Calculated properties

AgTiO2 [C2/m] was studied in r2SCAN+U, where its volumetric mass density equals 5.99 g cm⁻³, its decomposition energy (negative if stable) equals 69 meV/atom and its total DOS at the Fermi energy equals 0.12 per eV per atom.
RuV2O6 [Pnnm, orthorhombic] was studied in r2SCAN+U, where its volumetric mass density equals 5.45 g cm⁻³ and its decomposition energy (negative if stable) equals 26 meV/atom.
Fe6ZnAl [Amm2, orthorhombic] was studied in r²SCAN, where its volumetric mass density equals 7.28 g cm⁻³.
CoPt7N16 [R-3] was studied in r²SCAN, where its volumetric mass density equals 12.45 g cm⁻³, its decomposition energy (negative if stable) equals 385 meV/atom, its crystal binding energy relative to isolated atoms equals 4.70 eV atom⁻¹ and its total DOS at the Fermi energy equals 0.19 per eV per atom.
Within r2SCAN+U, iron metagermanate clinopyroxene is found to have a volumetric mass density of 5.11 g cm⁻³ and a decomposition energy (negative if stable) of 8 meV/atom.
SeO [C2] was studied in r2SCAN+rVV10, where its volumetric mass density equals 4.49 g cm⁻³, its decomposition energy (negative if stable) equals 21 meV/atom and its crystal binding energy relative to isolated atoms equals 3.32 eV atom⁻¹.
Within r²SCAN, amorphous Fe61B29Ti10 (remark: a learned potential made the glass) is found to have a gravimetric density of 6.738 g cm⁻³ and a formation energy of -0.075 eV atom⁻¹.
Within r2SCAN+rVV10, FeCoRhSbAs4 [P63mc] is found to have a volumetric mass density of 7.29 g cm⁻³, a decomposition energy (negative if stable) of 334 meV/atom, a crystal binding energy relative to isolated atoms of 3.88 eV atom⁻¹ and a total DOS at the Fermi energy of 0.46 per eV per atom.
amorphous Hf0.95Zr0.05O2 was studied in r2SCAN+rVV10 (remark: a learned potential made the glass), where its gravimetric density equals 9.328 g cm⁻³, its elastic modulus (E) equals 145.289 GPa, its average coordination number of the cations equals 6.505, its average bond length equals 2.107 Å and its formation energy equals -3.728 eV atom⁻¹.
ordered K0.5Rb1.5Sr2BiAs [Imm2, orthorhombic] was studied in HSE, where its volumetric mass density equals 3.830 g cm⁻³, its average nearest-neighbor distance equals 3.303 Å, its a-axis lattice constant equals 7.875 Å, its b equals 7.988 Å, its cell length c equals 16.73 Å and its average nearest-neighbor distance around Bi (CN = 5) equals 3.415 Å.
SrCaPb2TeSeS2 [Pm] was studied in HSE, where its volumetric mass density equals 5.774 g cm⁻³, its average nearest-neighbor distance equals 2.944 Å, its a-axis lattice constant equals 7.507 Å, its b equals 4.340 Å, its cell length c equals 7.586 Å and its interaxial angle β in the conventional cell equals 108.9 °.
amorphous Te82Sb10Se8 was studied in r2SCAN+rVV10 (remark: a learned potential made the glass), where its gravimetric density equals 5.767 g cm⁻³, its elastic modulus (E) equals 20.289 GPa, its average coordination number Z equals 2.343, its average bond length equals 2.841 Å and its formation energy equals 0.078 eV atom⁻¹.
Within r²SCAN, double perovskite strontium aluminum tantalate [Fm-3m, cubic] is found to have a volumetric mass density of 6.74 g cm⁻³, a decomposition energy (negative if stable) of -55 meV/atom and a crystal binding energy relative to isolated atoms of 6.59 eV atom⁻¹.
Within r²SCAN, PbTiI6 [P-3m1] is found to have a volumetric mass density of 4.27 g cm⁻³, a decomposition energy (negative if stable) of 8 meV/atom and a crystal binding energy relative to isolated atoms of 2.71 eV atom⁻¹.
ScAlCO [R-3m] was studied in rev-vdW-DF2, where its volumetric mass density equals 3.54 g cm⁻³.
amorphous Se75Si25 was studied in r2SCAN+rVV10 (remark: a learned potential made the glass), where its specific mass equals 3.53 g cm⁻³.
Ba2Ni2Cu [Cm, monoclinic] was studied in r²SCAN, where its volumetric mass density equals 5.35 g cm⁻³, its decomposition energy (negative if stable) equals 22 meV/atom, its crystal binding energy relative to isolated atoms equals 3.46 eV atom⁻¹ and its total DOS at the Fermi energy equals 0.60 per eV per atom.
Within r2SCAN+rVV10, amorphous Nb2O5-doped Ta2O5 (23 mol% Nb2O5) (remark: a learned potential made the glass) is found to have a gravimetric density of 6.678 g cm⁻³, an elastic modulus (E) of 93.671 GPa, an average coordination number of the cations of 5.607, an average bond length of 1.956 Å and a formation energy of -2.986 eV atom⁻¹.
Within r2SCAN+rVV10, amorphous Li2O-Al2O3-SiO2 (molar ratio 26.7:26:47.3) (remark: a learned potential made the glass) is found to have a gravimetric density of 2.560 g cm⁻³, an elastic modulus (E) of 91.162 GPa, an average coordination number of the cations of 4.080, an average bond length of 1.820 Å and a formation energy of -2.945 eV atom⁻¹.
amorphous O66.67Te33.33 was studied in r2SCAN+rVV10 (remark: a learned potential made the glass), where its mass per unit volume equals 5.56 g cm⁻³.
CaZnSi2P4 [I-4, tetragonal] was studied in r²SCAN, where its volumetric mass density equals 2.81 g cm⁻³, its decomposition energy (negative if stable) equals 154 meV/atom and its crystal binding energy relative to isolated atoms equals 3.77 eV atom⁻¹.
Within r²SCAN, ordered Mg0.75Zn0.25Au [P4/mmm, tetragonal] is found to have a volumetric mass density of 11.31 g cm⁻³, a decomposition energy (negative if stable) of 4 meV/atom, a crystal binding energy relative to isolated atoms of 3.05 eV atom⁻¹ and a total DOS at the Fermi energy of 0.25 per eV per atom.
zirconium(IV) pyrophosphate [Pnnm, orthorhombic] was studied in r²SCAN, where its volumetric mass density equals 2.81 g cm⁻³. Measurements on ZrP2O7 (Pa-3) find a density of 3.195 g/cm³ (X-ray).
AlTi4Se8 [F-43m, cubic] was studied in r²SCAN, where its volumetric mass density equals 4.89 g cm⁻³, its decomposition energy (negative if stable) equals -3 meV/atom, its crystal binding energy relative to isolated atoms equals 4.56 eV atom⁻¹ and its total DOS at the Fermi energy equals 0.18 per eV per atom.
Within r2SCAN+U+rVV10, Cu2O(SeO4) [C2/c, monoclinic] is found to have a volumetric mass density of 5.20 g cm⁻³ and a decomposition energy (negative if stable) of 61 meV/atom.
Pt7I8Br6 [Cmce, orthorhombic] was studied in r²SCAN, where its volumetric mass density equals 6.60 g cm⁻³, its decomposition energy (negative if stable) equals 32 meV/atom and its crystal binding energy relative to isolated atoms equals 2.99 eV atom⁻¹.
Within r²SCAN, Zr3Pt3Ge2C [I-4m2, tetragonal] is found to have a volumetric mass density of 10.09 g cm⁻³, an average nearest-neighbor distance of 2.596 Å, an a-axis lattice constant of 4.343 Å, a cell length c of 17.74 Å and an average distance from the Zr site to its first coordination shell of 2.830 Å.
ZnSnSe2 [P3m1] was studied in r2SCAN+rVV10, where its volumetric mass density equals 5.71 g cm⁻³, its decomposition energy (negative if stable) equals 36 meV/atom, its crystal binding energy relative to isolated atoms equals 3.26 eV atom⁻¹ and its total DOS at the Fermi energy equals 0.04 per eV per atom.
MgOsO4 [Cmmm] was studied in r²SCAN, where its volumetric mass density equals 7.12 g cm⁻³, its decomposition energy (negative if stable) equals 5 meV/atom and its crystal binding energy relative to isolated atoms equals 5.26 eV atom⁻¹.
LaScHfO5 [P212121] was studied in r²SCAN, where its volumetric mass density equals 7.04 g cm⁻³, its decomposition energy (negative if stable) equals 36 meV/atom and its crystal binding energy relative to isolated atoms equals 7.38 eV atom⁻¹.
Within r²SCAN, La5Cu4GaAl15 [I4mm, tetragonal] is found to have a volumetric mass density of 4.78 g cm⁻³, a decomposition energy (negative if stable) of -4 meV/atom, a crystal binding energy relative to isolated atoms of 4.19 eV atom⁻¹ and a total DOS at the Fermi energy of 0.22 per eV per atom.
Ga2AlN3 [Imm2, orthorhombic] was studied in r²SCAN, where its volumetric mass density equals 5.21 g cm⁻³, its decomposition energy (negative if stable) equals 12 meV/atom and its crystal binding energy relative to isolated atoms equals 4.89 eV atom⁻¹.